## NaSb2Si2O6N (R32)
DFT-r2SCAN results
unit cell volume (hexagonal axes): 544.3 Å³
number of formula units Z: 3

## LiMgPdPt (F-43m)
DFT-r2SCAN results
unit cell volume (16 atoms): 227.8 Å³

## Ca2Cu2Si (I4/mmm)
DFT-r2SCAN results
unit cell volume: 205.8 Å³
number of atoms in the cell: 10

## Fr2SbCl5 (I4mm)
r²SCAN+rVV10 results
unit cell volume: 570.1 Å³
number of formula units Z: 2

## MgZn2Ge3As6 (C2)
PET-OMat-S (machine-learned potential) results
unit cell volume (Z = 2): 582.0 Å³
volume per atom: 24.25 Å³

## Hf2MoAg (Fm-3m)
PET-OMAD-S (machine-learned potential) results
unit cell volume: 289.9 Å³
number of formula units Z: 4

## Hf2MnAu (P4/mmm)
TPSS results
unit cell volume: 69.26 Å³
number of formula units Z: 1

## AlInGa6P2As6 (Cm)
PBE+D3 results
unit cell volume: 747.6 Å³
number of formula units Z: 2

## Sc6IrCo5 (Cmmm)
DFT-PBEsol results
unit cell volume (24 atoms): 356.2 Å³
volume per atom: 14.84 Å³

## Cu4CdZnSn2S8 (P-42m)
r²SCAN+rVV10 results
unit cell volume: 323.8 Å³
number of formula units Z: 1

## LiTaCoGa (F-43m)
MACE-MPA-0 (machine-learned potential) results
unit cell volume: 206.9 Å³
number of formula units Z: 4

## Ca3AgV4(PO4)8 (C2/m)
r²SCAN+U results
unit cell volume: 1147 Å³
number of formula units Z: 2
volume per atom: 11.95 Å³

## HgGaAlS3Se (P1)
DFT-r2SCAN results
unit cell volume (7 atoms): 165.3 Å³

## Sr3FeO5 (Immm)
r²SCAN+U results
unit cell volume (18 atoms): 257.0 Å³
volume per atom: 14.28 Å³

## TlLa2VMo2O12 (P4/nbm)
DFT-r2SCAN results
unit cell volume: 532.8 Å³
number of formula units Z: 2

## Cu2SnTe3 (Imm2)
optPBE-vdW results
unit cell volume (Z = 2): 361.8 Å³

## NbV5MoMn (Amm2)
DFT-PBEsol results
unit cell volume: 214.7 Å³
number of atoms in the cell: 16

## YbBr2 (Pbca)
DFT-r2SCAN results
unit cell volume: 708.0 Å³
number of formula units Z: 8

## CrGe3O8 (Cmmm)
DFT-r2SCAN results
unit cell volume: 224.2 Å³
number of atoms in the cell: 24

## ordered CrAs0.5P0.5 (Pmmn)
DFT-r2SCAN results
unit cell volume (8 atoms): 125.0 Å³

## InGeTe2 (P4/mmm)
SevenNet-0 (machine-learned potential) results
unit cell volume (Z = 1): 115.5 Å³
volume per atom: 28.88 Å³

## HfZrNiGeSi (Cm)
DFT-PBEsol results
unit cell volume: 316.9 Å³
number of formula units Z: 4

## ScSe3 (P21/m)
vdW-DF-cx results
unit cell volume: 181.0 Å³
number of atoms in the cell: 8
volume per atom: 22.62 Å³

## Sc4CSe3 (Cmmm)
DFT-PBEsol results
unit cell volume (Z = 2): 285.4 Å³